{"formula": "Ta₃B₄", "sg": "Immm", "case": "(010) face", "xc": "r²SCAN", "WF [eV]": 4.14}
{"formula": "RhZnCu₄", "sg": "F4̄3m", "xc": "r²SCAN", "room-temperature resistivity [μΩ-cm]": 15.5}
{"formula": "TaPd₅", "sg": "Cmmm", "xc": "r²SCAN", "elastic tensor component C44 [GPa]": 85.1, "elastic tensor component C55 [GPa]": 109, "elastic tensor component C66 [GPa]": 99.8}
{"formula": "InSbSe₃", "sg": "Pnma", "xc": "PBEsol, with HSE06's band energies", "acoustic-phonon resistivity share ρ_ac/ρ for electrons (nearest 5%) [%]": 5, "electron momentum relaxation time [fs]": 20, "electron mobility μ_e along the most favorable axis, from full electron–phonon matrix elements [cm²/Vs]": 180, "abs(S) at n_e = 10¹⁸ cm⁻³ (same model) [μV K⁻¹]": 430, "electron density-of-states effective mass (HSE06) [mₑ]": 0.74, "n-type weighted mobility μ_n(m_d*/m_0)^(3/2) [cm²/Vs]": 62}
{"formula": "SrCaZnBi₂", "sg": "Cmc2₁", "xc": "r2SCAN + spin-orbit coupling", "remark": "The undoped crystal's own electrons and holes change the coefficient by 10 μV/K or more up to 10¹⁹ per cm³ at 300 K, up to 10²⁰ at 600 K and up to 10²⁰ at 900 K, and the second set's often at heavier doping and lower temperature too. Those values, of which some even have their sign reversed, hang on the overlap, and on giving electrons and holes the same relaxation time. r2SCAN can close a real gap. HSE06 gives these bands no gap", "intrinsic σ/τ along c at 300 K [×10¹⁸ per Ω m s]": 3.6, "intrinsic σ/τ along c at 600 K [×10¹⁸ per Ω m s]": 4.7, "intrinsic σ/τ along c at 900 K [×10¹⁸ per Ω m s]": 6.3}
{"formula": "YPd5As", "sg": "P4/mmm", "xc": "r²SCAN", "average interband dielectric loss factor ε″ over the 800–2500 nm band": 25}
{"formula": "CsLaIn₄I₈", "sg": "P1", "xc": "DD-RSH-CAM with spin-orbit coupling", "theoretical band-gap energy [eV]": 3.03}
{"formula": "MgTiTeO6", "sg": "P42nm", "xc": "r2SCAN+U", "theoretical smallest direct gap [eV]": 2.46}